Calculated properties

| Compound | Space group | System | Functional | Result |
|---|---|---|---|---|
| Ir-Rh-Co-Pt compound IrRh2Co2Pt3 | Fmmm, #69 | constrained to the IrRh2Co2Ni3 lattice | PBEsol+DMFT | Sommerfeld parameter γ 42.920 mJ/(mol K²) |
| cobalt aluminum silicide Co3Al2Si | P4/mmm, #123 | (110) surface, t_film = 7.9 Å | PBEsol+DMFT | Sommerfeld parameter γ 10.284 mJ/(mol K²) |
| Ba2CaPt4Sn3 | P-4m2 | - | DFT (r2SCAN) | distance to the convex hull 69 meV atom⁻¹; cohesive energy of the solid 4.75 eV atom⁻¹; total density of states (TDOS) at E_F 0.61 per eV per atom; bare linear specific-heat coefficient γ_b 14.4 mJ/(mol K²); crystallographic density D_x 9.66 g/cc; formation energy E_f calculated with spin–orbit coupling (SOC) -0.849 eV atom⁻¹ |
| Ta-Cu compound Ta3Cu | Pm-3n, #223 | - | PBEsol+DMFT | Sommerfeld parameter γ 15.152 mJ/(mol K²) |
| Mg2Co5B4 | Pbam | - | r2SCAN, quasi-harmonic to first order, at constant pressure, with the electrons' part, if any | r2SCAN-calculated heat capacity Cp at 300 K 221 J/(mol K) |
| Ge2O6Sb | C2/c, #15 | - | DFT (r2SCAN) | distance to the convex hull 177 meV atom⁻¹; cohesive energy of the solid 4.57 eV atom⁻¹; total density of states (TDOS) at E_F 0.09 per eV per atom; bare linear specific-heat coefficient γ_b 1.89 mJ/(mol K²); crystallographic density D_x 4.78 g/cc; formation energy E_f calculated with spin–orbit coupling (SOC) -1.529 eV atom⁻¹ |
| ordered CdTe0.25Se0.75 | Pmm2, #25 | - | r2SCAN+rVV10 | heat capacity at constant volume (50 K) 23.2 J/(mol K); heat capacity at constant volume (100 K) 38.2 J/(mol K); heat capacity at constant volume (200 K) 46.4 J/(mol K); heat capacity at constant volume (298 K) 48.2 J/(mol K); heat capacity at constant volume (600 K) 49.4 J/(mol K); heat capacity at constant volume (1000 K) 49.8 J/(mol K) |
| yttrium scandium antimonide Y5ScSb6 | C2/m, #12 | - | r2SCAN+rVV10 | distance to the convex hull 10 meV atom⁻¹; cohesive energy of the solid 4.91 eV atom⁻¹; total density of states (TDOS) at E_F 0.12 per eV per atom; bare linear specific-heat coefficient γ_b 3.2 mJ/(mol K²); crystallographic density D_x 5.85 g/cc; formation energy E_f calculated with spin–orbit coupling (SOC) -1.350 eV atom⁻¹ |